First-principles data

Sr2CdO2ClBr (I4mm, #107) by PBEsol+D3 -> enthalpy of formation -2.36 eV/atom